Computed values

When the phosphorus vacancy (V_P) in trigonal SrCa₂P₂ (space group P3̄m1) is calculated with r2SCAN+rVV10 with HSE06 band edges (remark: further charges may be stable), the number of unpaired electrons (q = +2) is 1 and the number of unpaired electrons (q = +1) is 0.00.

We ran r2SCAN with HSE06 band edges on substitutional lanthanum on the strontium site (La_Sr) in tetragonal SrMgSbF (space group P4/nmm) (remark: further charges may be stable) and found that its number of unpaired electrons (q = +1) is 0.00 and its number of unpaired electrons (q = 0) is 1.

When the gallium vacancy (V_Ga) in triclinic YAg₂GaS₄ (space group P1) (site 1a at 0.43 0.55 0.52) is calculated with r2SCAN with HSE06 band edges (remark: further charges may be stable), the number of unpaired electrons (q = +1) is 0.00, the number of unpaired electrons (q = -1) is 0.00, the number of unpaired electrons (q = -2) is 1 and the number of unpaired electrons (q = -3) is 0.00.

When selenium on the sulfur site (Se_S) in rhombohedral ordered BaSe₀.₅S₀.₅ (space group R3̄m) is calculated with r2SCAN+rVV10 with HSE06 band edges, the number of unpaired electrons (q = +1) is 1 and the number of unpaired electrons (q = 0) is 0.00.

When substitutional potassium on the barium site (K_Ba) in orthorhombic Ba₂YGaTe₅ (space group Cmc2₁) (site 4a at 0 0.13 0.36) is calculated with r2SCAN+rVV10 with HSE06 band edges (remark: further charges may be stable), the number of unpaired electrons (q = 0) is 1 and the number of unpaired electrons (q = -1) is 0.00.

We ran r2SCAN with HSE06 band edges on hydrogen at an interstitial site (Hᵢ) in pseudobrookite-type Al₂TiO₅ and found that its number of unpaired electrons (q = +1) is 0.00, its number of unpaired electrons (q = 0) is 1 and its number of unpaired electrons (q = -1) is 0.00.

We ran r2SCAN with HSE06 band edges on substitutional nitrogen on the oxygen site (N_O) in orthorhombic Ag₂Zr(SeO₃)₂F₂ (space group Cmce) (site 8f at 0 0.24 0.92) and found that its number of unpaired electrons (q = 0) is 1 and its number of unpaired electrons (q = -1) is 0.00.

When hydrogen at an interstitial site (Hᵢ) in cubic Ag₃NbS₄ (space group P4̄3m) is calculated with r2SCAN+rVV10 with HSE06 band edges, the number of unpaired electrons (q = +1) is 0.00, the number of unpaired electrons (q = 0) is 1 and the number of unpaired electrons (q = -1) is 0.00.

When a native oxygen interstitial (Oᵢ) in trigonal BaGeTeO₆ (space group P312) is calculated with r2SCAN with HSE06 band edges, the number of unpaired electrons (q = +2) is 2, the number of unpaired electrons (q = +1) is 1, the number of unpaired electrons (q = 0) is 0.00 and the number of unpaired electrons (q = -1) is 1.

We ran r2SCAN with HSE06 band edges on substitutional chlorine on the oxygen site (Cl_O) in monoclinic Ca₄Nb₂O₉ (space group P2₁/c) (site 4e at 0.17 0.17 0.55) (remark: further charges may be stable) and found that its number of unpaired electrons (q = +1) is 0.00 and its number of unpaired electrons (q = 0) is 1.

When the oxygen vacancy (V_O) in orthorhombic Sc₂W₃O₁₂ (site 8d at 0.24 0.32 0.49) is calculated with r2SCAN with HSE06 band edges, the number of unpaired electrons (q = +2) is 0.00, the number of unpaired electrons (q = +1) is 1 and the number of unpaired electrons (q = 0) is 0.00.

When the sulfur vacancy (V_S) in rhombohedral CdGa₄As₄S (space group R3m) is calculated with r2SCAN with HSE06 band edges, the number of unpaired electrons (q = 0) is 0.00 and the number of unpaired electrons (q = -1) is 1.